{"formula": "strontium silver silicide (SrAg2Si2)", "sg": "No. 139", "lab value": "density = 5.94 g/cm³ (ThCr2Si2 type, X-ray density, X-ray diffraction)", "xc": "DFT-r2SCAN", "ρ(300 K) [g/cc]": 5.81, "static bulk modulus [GPa]": 77, "K(T = 0 K) [GPa]": 75, "K(T = 300 K) [GPa]": 72, "Cp(300 K) [J/(mol K)]": 121.5, "mass-specific heat capacity at 300 K [J g⁻¹ K⁻¹]": 0.338}
{"formula": "RuAl5", "sg": "P4/mmm", "xc": "PBEsol+DMFT", "electronic specific-heat coefficient γ [mJ/(mol K²)]": 4.122}
{"formula": "strontium nickel arsenide (SrNiAs)", "sg": "No. 109", "xc": "DFT-r2SCAN", "ΔE_hull [meV atom⁻¹]": 42, "cohesive energy [eV atom⁻¹]": 3.95, "electronic density of states at the Fermi level N(EF) [per eV per atom]": 0.59, "unenhanced Sommerfeld coefficient γ [mJ/(mol K²)]": 4.14, "mass density [g/cc]": 5.80}
{"formula": "strontium hafnium phosphide (SrHfP2)", "sg": "No. 166", "xc": "DFT-r2SCAN", "ΔE_hull [meV atom⁻¹]": 0.0, "cohesive energy [eV atom⁻¹]": 5.13, "electronic density of states at the Fermi level N(EF) [per eV per atom]": 0.09, "unenhanced Sommerfeld coefficient γ [mJ/(mol K²)]": 0.88, "mass density [g/cc]": 5.99, "formation enthalpy with spin-orbit coupling [eV atom⁻¹]": -1.399}